| formula | space group | functional | result |
|---|---|---|---|
| FeRhPdCu | F4̄3m | r2SCAN meta-GGA | magnetisation μ_0M 0.96 T; spin polarization of the density of states at the Fermi level -23 % |
| K₂SrPaTe₄ | P2/m | r2SCAN+rVV10 | magnetisation μ_0M 0.039 T |
| Hf6InBi | Pm-3 | r2SCAN meta-GGA | magnetisation μ_0M 0.061 T; spin polarization of the density of states at the Fermi level 0.0 % |
| CuNiPuO₆ | P4₂nm | r2SCAN+U | magnetisation μ_0M 0.12 T; spin polarization of the density of states at the Fermi level 100 % |